DFT results

Li2AuGe (F-43m) | optB88-vdW | DOS within ~0.2 eV of EF: 0.272 states/eV per atom | average Fermi velocity: 9.297 10⁵ m/s
B1 Ga2 Mn2 Y2 (C2/m) | DFT-HSE06 | DOS within ~0.2 eV of EF: 0.356 states/eV per atom
TiAl3-type VPt₃ | DFT (LDA) | DOS within ~0.2 eV of EF: 1.004 states/eV per atom | average Fermi velocity: 2.931 10⁵ m/s | largest single-site spin moment (m_max): 0.000 Bohr magnetons [measured: VPt3 (phase not stated): ordered moment 1 μB (for V, 1.7 K, atomically ordered)]
Bi5 Eu2 In1 (I4/mmm) | DFT-r2SCAN (remark: not the ground state) | DOS within ~0.2 eV of EF: 0.679 states/eV per atom | spin polarization ratio near the Fermi energy: 23.00 % | Voigt–Reuss–Hill shear modulus: 12.41 GPa | Hill Young's modulus EH: 34.16 GPa | stiffness matrix element C11: 68.56 GPa | stiffness matrix element C12: 30.12 GPa
Co1 Pd2 (I4/mmm), (001)-oriented surface, 11.1-Å-thick slab | r2SCAN+rVV10 | DOS within ~0.2 eV of EF: 0.669 states/eV per atom | spin polarization ratio near the Fermi energy: -51.07 % | largest single-site spin moment (m_max): 2.253 Bohr magnetons
Al1 Co2 Ni1 Pt2 (C2/m), (010)-oriented surface, 3.7-Å-thick slab | DFT-PBEsol | DOS within ~0.2 eV of EF: 1.202 states/eV per atom | spin polarization ratio near the Fermi energy: -60.82 % | largest single-site spin moment (m_max): 1.767 Bohr magnetons
Co3 Pd1 (Pmmn), in the Co₃Ni lattice | DFT-HSE06 | DOS within ~0.2 eV of EF: 0.312 states/eV per atom | spin polarization ratio near the Fermi energy: -49.29 % | largest single-site spin moment (m_max): 2.097 Bohr magnetons
Ga1 Pd5 Zr1 (P4/mmm), uniaxial strain ε = +1% along [001] | rMS-RPBEl | DOS within ~0.2 eV of EF: 0.190 states/eV per atom